Simulation summary

Calculations on FeNi2Pd8 (C2/m) with r²SCAN yield a minimum nickel–palladium bond distance d_min of 2.63 angstrom and a minimum iron–palladium bond distance d_min of 2.65 angstrom.

Calculations on KLiMnO₂ (C2/m) with r2SCAN+U yield a phonon free energy at 50 K of 55 meV/atom, a phonon free energy at 100 K of 53 meV/atom, a phonon free energy at 200 K of 42 meV/atom, a phonon free energy at 298 K of 22 meV/atom, a phonon free energy at 600 K of -77 meV/atom and a phonon free energy at 1000 K of -265 meV/atom.

Calculations on Sc₃Si (Pm3̄m) with r²SCAN yield a formation enthalpy of -0.39 eV atom⁻¹.

Calculations on CaI₄In (C2/m) with r2SCAN+rVV10 yield a N(EF) including spin-orbit coupling of 0.55 per eV per atom.

With r²SCAN, we obtain for the Ca₂NbNdO₆(010) surface (P2₁/c) a surface formation energy of 1.11 J m⁻².

With r²SCAN, we obtain for melt-quenched amorphous 53HfO₂–34ZrO₂–13TiO₂ (mol%) (remark: a learned potential made the glass) a low-frequency dielectric constant of 21.036.

Calculations on Nb₂O₉Ra₃Zn (P3̄m1) with r²SCAN yield a size of the Nb NMR quadrupolar coupling CQ of 6.69 MHz and a highest Nb NQR frequency of 1.12 MHz.

With HSE06, we obtain for HfSiTi (I4/mmm) an average volume per atom of 17.1 Å³/atom.